r2SCAN + spin-orbit coupling gives VNi₆Rh₂ (C2/m) an orbital magnetic moment of vanadium with spins along the b axis of -0.004 μ_B.
r2SCAN+rVV10 gives Mg₂HgS₃ (Cc) a magnetic moment per atom of 0.00 μ_B/atom.
r2SCAN predicts that Ba₇PdAg₄ (Cm) has a shortest Ba–Pd distance of 3.17 Å and a shortest Ba–Ag distance of 3.31 Å.
r2SCAN predicts that Mn₂GaC (R3m) has an avg. Im ε_inter for λ from 800 to 2500 nm of 29.
HSE06 + spin-orbit coupling predicts that holes in TlIn₃S₅ (C2/m) has a max. power factor/τ (T = 300 K) of 9.9 ×10¹⁰ W/(m K² s).
r2SCAN+rVV10 predicts that Ni₃Sn₄ (100) [C2/m] grown on AlGaN₂ (100) [Pmc2₁] [wurtzite (11-20)], fit 3 has a shortest interatomic distance across the interface of 1.89 Å.
r2SCAN+rVV10 shifted to the HSE06 gap gives Na₂DyHoTe₄ (P2/m) a refractive index in the long-wavelength limit of 2.62, an ε∞ of 6.88, a n at 589 nm of 2.96, an optical anisotropy Δn in the long-wavelength limit of 0.176, a birefringence value (Δn) at λ = 589 nm of 0.321 and a photon energy hν at the 1 per micron onset of direct absorption of 2.87 eV.
r2SCAN predicts that CoSbSe (P2₁3) has an E_form of -0.27 eV per atom.
r2SCAN + spin-orbit coupling gives electrons in LaCuS2 (P21/c) a maximum power factor per unit relaxation time (PF/τ) for Seebeck magnitudes ≥ 100 μV/K at 300 K of 4.9 ×10¹⁰ W/(m K² s).
r2SCAN predicts that Hf₄Rh₂In₅ (P2/m) has a free-carrier plasma energy without interband screening of 3.45 eV, a lowest unscreened intraband plasma energy over electric-field directions of 2.17 eV, a ħω of the lowest plasmon of 13.50 eV, a plasmonic figure of merit −ε′/ε″ at 633 nm of 0.07, a solar absorptivity of the opaque material of 42 % and a T_lum (film thickness 10 nm) of 23 %.
r2SCAN predicts that WPd₆Cu₅ (Cmmm) has a free-carrier plasma energy without interband screening of 3.63 eV, a lowest unscreened intraband plasma energy over electric-field directions of 2.65 eV, a plasmonic figure of merit −ε′/ε″ at 633 nm of 0.24, a solar absorptivity of the opaque material of 34 %, a T_lum (film thickness 10 nm) of 14 % and a width of the energy range where the principal components of Re ε differ in sign of 0.00 eV.
mBEEF gives PbAl2SnO6 (P4/mmm) (on the lattice of BaAl2SnO6) a density of states within about 0.2 eV of the Fermi energy of 0.210 states/eV per atom.
BLYP predicts that NaBrF₂ (P6₃/mmc) has a hole effective mass (harmonic mean over directions) of 1.551 mₑ.
HSE06 + spin-orbit coupling gives holes in Ba2VO2F5 (P-1) (remark: The holes are so heavy that they may hop rather than move in bands, which the calculation assumes) a max. power factor/τ (T = 300 K) of 1.9 ×10¹⁰ W/(m K² s), a max. power factor/τ (T = 600 K) of 1.5 ×10¹⁰ W/(m K² s) and a max. power factor/τ (T = 900 K) of 1.4 ×10¹⁰ W/(m K² s).
r2SCAN predicts that the orthorhombic distrontium silicide(101) surface (terminated by Sr over SrSi) has an electron work function of 2.23 eV.
r2SCAN gives ScAu₆Zn₈ (R-3) a plasma energy of 4.37 eV, an RMS Fermi velocity of 6.81 ×10⁵ m/s, a ρλ of 18.9 ×10⁻¹⁶ Ω m², a lowest plasma frequency ωp of 4.11 eV, a maximum plasma energy ħω_p of 4.50 eV and a product of bulk resistivity and mean free path (ρ0λ) along the optimal axis of 18.0 ×10⁻¹⁶ Ω m².
r2SCAN gives the HoRuSi(001) surface (Pnma) (terminated by Ho over Si) an out-of-plane displacement of outer holmium atoms (positive away from the slab centre) of -0.05 Å.
r2SCAN gives Bi2ZnPtO6 (P21/c) an avg. Bader charge (Bi) of 1.96 e, an avg. Bader charge (Zn) of 1.38 e, an avg. Bader charge (Pt) of 1.54 e and an avg. Bader charge (O) of -1.14 e.
r2SCAN gives Y₄N₂Te₂S (C2/m) (600 K) a median phonon MFP for thermal transport of 11 nm, a median group speed of heat-conducting phonon modes of 2.3 km/s and a median phonon lifetime (heat-carrying modes) of 4.8 ps.
optB88-vdW gives NbTiGe (I4/mmm) a density of states within about 0.4 eV of the Fermi energy of 0.680 states/eV per atom.
HSE06 + spin-orbit coupling gives n-type conduction in Ta₂W₂O₁₁ (R-3m) a S (900 K, doping 1e+18 cm⁻³) of -638 uV/K, a S (900 K, doping 1e+19 cm⁻³) of -441 uV/K, a S (900 K, doping 1e+20 cm⁻³) of -253 uV/K and a S (900 K, doping 1e+21 cm⁻³) of -125 uV/K.
r2SCAN+SOC predicts that ZrSi₇C₃Ge₅ (R3m) (remark: doubtful: it includes the strain energy of another functional's geometry) has an E_form of 0.22 eV per atom.
r2SCAN predicts that Pt₃Ge (Cmcm) has a free-carrier plasma energy without interband screening of 3.87 eV, a lowest unscreened intraband plasma energy over electric-field directions of 3.40 eV, a ħω of the lowest plasmon of 22.80 eV, a plasmonic figure of merit −ε′/ε″ at 633 nm of 0.13, a solar absorptivity of the opaque material of 38 % and a T_lum (film thickness 10 nm) of 22 %.
BLYP predicts that InGaAlBN₄ (I-4) has a theoretical electronic band gap of 2.04 eV.